Computed values

Task: estimate the HSE06 result for C₂Ti₃ (R3m).
Answer: calculated bandgap energy 0.00 eV

Q: What does r2SCAN give for CaRh₄Sn₂Y (P6̄m2)?
A: The principal component of the electric field gradient at the calcium site is -2.82 ×10²¹ V/m², the (Vxx − Vyy)/Vzz at the Ca site is 0.00, the magnitude of e²qQ/h at the Ca site is 2.79 MHz, the highest pure quadrupole resonance frequency of calcium is 0.597 MHz, the principal component of the electric field gradient at the yttrium site is -6.97 ×10²¹ V/m² and the (Vxx − Vyy)/Vzz at the Y site is 0.00.

Q: What does r2SCAN give for OSbSc₄Sn (Cmcm)?
A: The ħω_p is 2.44 eV, the rms electron group velocity at EF is 2.79 ×10⁵ m/s, the resistivity–mean free path product (ρλ) is 25.0 ×10⁻¹⁶ Ω m², the plasma frequency along the direction where it is lowest is 2.01 eV, the ωp,max is 2.64 eV and the product of resistivity and electron mean free path along the most favourable axis is 21.7 ×10⁻¹⁶ Ω m².

Q: What does r2SCAN shifted to the HSE06 gap give for AuGa₂LiSe₄ (I4̄)?
A: The calculated absorption onset relative to the band gap is 0.08 eV, the absorption threshold for vertical transitions at α = 10 μm⁻¹ is 2.82 eV, the α at 589 nm (direct transitions only) is 4.1 per μm and the theoretical maximum power conversion efficiency of a 0.5 μm thick solar cell from direct absorption is 25.8 %.

Q: What does r2SCAN give for amorphous SiO₂/largely crystalline HfO₂ with a mixed oxide layer of 50% Nd and 50% Sc (remark: a learned potential made the glass)?
A: The change in threshold voltage is -0.433 V, the extra thickness is 2.394 angstrom and the energy per cation with respect to the bulk crystalline oxide is -0.120 eV.

Task: estimate the r2SCAN+U+rVV10 result for PuTiCl6 (C2/m).
Answer: mh* at 3° from [101̄] 25 m₀

Task: estimate the r2SCAN+rVV10 with HSE06 band edges result for a S_Al center in aluminum thiophosphate (P4̄2c) (optimal growth conditions for forming the defect).
Answer: formation energy for EF in the middle of the band gap 1.07 eV

Q: What does r2SCAN+U give for CoO₅PZn (P1̄)?
A: The electron m* at 3° relative to the c axis is 4.1 m₀ and the me* at 6° from the (010) plane normal is 40 m₀.

Task: estimate the HSE06 result for Pb₆S₅Te (C2/m) (remark: without LO-TO splitting).
Answer: top zone-centre optical mode 214 1/cm

Task: estimate the PBEsol result for a (0 1 0)-oriented surface of IrPZr₂ (P2₁/m) (t_film = 7.6 Å).
Answer: E_vac − EF 3.86 eV

Task: estimate the r2SCAN result for CaNi₂Ti (P4/mmm).
Answer: principal component of the electric field gradient at the calcium site -4.90 ×10²¹ V/m², (Vxx − Vyy)/Vzz at the Ca site 0.00, magnitude of e²qQ/h at the Ca site 4.83 MHz, highest pure quadrupole resonance frequency of calcium 1.04 MHz, principal component of the electric field gradient at the titanium site 3.51 ×10²¹ V/m² and (Vxx − Vyy)/Vzz at the Ti site 0.00

Q: What does r2SCAN+rVV10 give for La6PdTe5 (C2/m)?
A: The Bader partial charge averaged over La sites is 1.51 e, the Bader partial charge averaged over Pd sites is -1.98 e and the Bader partial charge averaged over Te sites is -1.42 e.

Q: What does r2SCAN give for Mg₆Pt₅ (Cmmm)?
A: The absorption cross section per particle volume (C_abs/V) for a small sphere immersed in water, 400 to 700 nm is 22 μm²/μm³ and the absorption cross section per particle volume (C_abs/V) for a small sphere immersed in water, 700 to 1350 nm is 3.6 μm²/μm³.

Q: What does r2SCAN+rVV10 give for BaS₃Se (Pnma) (at 300 kelvin)?
A: The cutoff frequency for 50% of the phonon heat transport in 100 nm grains is 41 1/cm and the cutoff frequency for 90% of the phonon heat transport in 100 nm grains is 132 1/cm.

Q: What does r2SCAN + spin-orbit coupling give for In₂N₂Sr (P6₃/mmc) (remark: The undoped crystal's own electrons and holes change the coefficient by 10 μV/K or more up to 10¹⁹ per cm³ at 900 K, and the second set's often at heavier doping and lower temperature too. Those values hang on the gap, and on giving electrons and holes the same relaxation time. r2SCAN usually makes a gap too narrow. HSE06 gives these bands a gap of 1.12 eV)?
A: The a-axis Seebeck coefficient αa (undoped, T = 600 K) is -482 μV K⁻¹, the a-axis Seebeck coefficient αa (undoped, T = 900 K) is -334 μV K⁻¹ and the Seebeck coefficient along c at zero doping and T = 600 K is -111 μV K⁻¹.

Task: estimate the HSE06 result for BaBr₃Cs (R3̄c) (lattice fixed to that of CsPbBr₃).
Answer: calculated bandgap energy 5.76 eV